Simulation summary

With r2SCAN+rVV10, we obtain for the cesium scandium telluride CsScTe2 (R-3m, rhombohedral) an electron mass (in the ab plane) of 0.52 m_e and an electron mass (along c) of 0.78 m_e.
Calculations on C12H9AgN4O3 (P-1, triclinic) with r2SCAN+rVV10 yield an electron mass (at 20° from [101]) of 6.5 m_e, an electron mass (at 19° from the normal to the ac plane) of 9.4 m_e and an electron mass (at 11° from [10−1]) of 36 m_e.
Calculations on iron oxyfluoride (P41212, tetragonal) with r2SCAN+U yield an electron mass (in the ab plane) of 26 m_e and an electron mass (along c) of 1.6 m_e.
With r2SCAN+U, we obtain for the rubidium manganese tungsten oxide RbMnW2O8 (C2/m, monoclinic) an electron mass (along b) of 26 m_e and an electron mass (along a) of 48 m_e.
With r2SCAN, we obtain for KCuPaS3 (Cmcm) an electron mass (along a) of 3.1 m_e, an electron mass (along c) of 9.0 m_e and an electron mass (along b) of 14 m_e.
With r2SCAN, we obtain for LaSbO2Se (Cmcm) an electron mass (along c) of 0.42 m_e, an electron mass (along a) of 0.55 m_e and an electron mass (along b) of 2.7 m_e.
Calculations on MgTiPd2Bi2 (I-42d) with r2SCAN yield an electron mass (in the ab plane) of 0.82 m_e and an electron mass (along c) of 0.46 m_e.
With r2SCAN+rVV10, we obtain for C10H6Cd2O10 (C2/c, monoclinic) an electron mass (at 21° from [10−1]) of 1.9 m_e, an electron mass (at 21° from [101]) of 6.8 m_e and an electron mass (along b) of 7.3 m_e.
With r2SCAN, we obtain for the lithium copper uranium sulfide LiCuUS3 (Cmcm, orthorhombic) an electron mass (along c) of 1.3 m_e, an electron mass (along a) of 2.7 m_e and an electron mass (along b) of 6.9 m_e.
Calculations on C36H30N4 (P-1) with r2SCAN+rVV10 yield an electron mass (at 6° from b) of 2.1 m_e and an electron mass (at 2° from a) of 22 m_e.
Calculations on the potassium cobalt rhodium chloride KCo2RhCl8 (R-3, rhombohedral) with r2SCAN+U+rVV10 yield an electron mass (in the ab plane) of 12 m_e.
Calculations on sodium bifluoride (R-3m, rhombohedral) with r2SCAN yield an electron mass (in the ab plane) of 0.63 m_e and an electron mass (along c) of 0.63 m_e.
Calculations on the calcium lead tin sulfide Ca2PbSnS4 (P2/m, monoclinic) with r2SCAN yield an electron mass (along b) of 0.26 m_e, an electron mass (along a) of 0.27 m_e and an electron mass (normal to the ab plane) of 0.86 m_e.
With r2SCAN, we obtain for the radium copper oxide Ra2CuO3 (Immm, orthorhombic) an electron mass (along b) of 0.37 m_e, an electron mass (along c) of 4.7 m_e and an electron mass (along a) of 45 m_e.
Calculations on LiAcCd2O4 (Cmcm) with r2SCAN yield an electron mass (along c) of 0.24 m_e, an electron mass (along a) of 0.26 m_e and an electron mass (along b) of 0.35 m_e.
Calculations on Ag2PdS2O8 (P-1, triclinic) with r2SCAN yield an electron mass (at 18° from [110]) of 4.0 m_e, an electron mass (at 2° from [1−10]) of 7.7 m_e and an electron mass (normal to the ab plane) of 41 m_e.